Computed values

- orthorhombic In<sub>3</sub>Ga<sub>2</sub>Sn<sub>3</sub> [Immm, #71]: r2SCAN colour CIELAB (L*) 95, colour CIELAB (a*) 0.00, colour CIELAB (b*) -1, colour CIELAB (C*) 1
- monoclinic Mg<sub>3</sub>Si<sub>2</sub> [C2/c, #15]: r2SCAN colour CIELAB (L*) 82, colour CIELAB (a*) -2, colour CIELAB (b*) -4, colour CIELAB (C*) 5
- tetragonal Ni<sub>5</sub>GaBi [P4/mmm, #123]: r2SCAN colour CIELAB (L*) 83, colour CIELAB (a*) 0.00, colour CIELAB (b*) 10, colour CIELAB (C*) 10
- Y6Sb3AsS2 [C2/m]: r²SCAN+rVV10 colour CIELAB (L*) 63, colour CIELAB (a*) 3, colour CIELAB (b*) -4, colour CIELAB (C*) 6
- monoclinic Ti<sub>2</sub>V<sub>2</sub>C<sub>3</sub> [C2/m, #12]: r2SCAN colour CIELAB (L*) 75, colour CIELAB (a*) 0.00, colour CIELAB (b*) 1, colour CIELAB (C*) 1
- tetragonal AgGa<sub>2</sub>Sn<sub>2</sub> [P4/mbm, #127]: r2SCAN colour CIELAB (L*) 92, colour CIELAB (a*) 1, colour CIELAB (b*) -1, colour CIELAB (C*) 2
- orthorhombic MgRuPtSn [Pmmm, #47]: r2SCAN colour CIELAB (L*) 77, colour CIELAB (a*) 1, colour CIELAB (b*) 5, colour CIELAB (C*) 5
- tetragonal Mo<sub>4</sub>Ir<sub>5</sub>Zn [P4/mmm, #123]: r2SCAN colour CIELAB (L*) 83, colour CIELAB (a*) 0.00, colour CIELAB (b*) 0.00, colour CIELAB (C*) 0.00
- PdCu2Au [I4/mmm]: r2SCAN colour CIELAB (L*) 82, colour CIELAB (a*) 1, colour CIELAB (b*) 5, colour CIELAB (C*) 5
- cubic V<sub>3</sub>AuC [Pm-3m, #221]: r2SCAN colour CIELAB (L*) 79, colour CIELAB (a*) 1, colour CIELAB (b*) 3, colour CIELAB (C*) 3
- tetragonal Ti<sub>2</sub>ReB<sub>2</sub> [P4/mbm, #127]: r2SCAN colour CIELAB (L*) 74, colour CIELAB (a*) 4, colour CIELAB (b*) -2, colour CIELAB (C*) 4
- tetragonal Sc<sub>5</sub>Ni<sub>4</sub>Ru [P4/mmm, #123]: r2SCAN colour CIELAB (L*) 67, colour CIELAB (a*) 6, colour CIELAB (b*) -2, colour CIELAB (C*) 6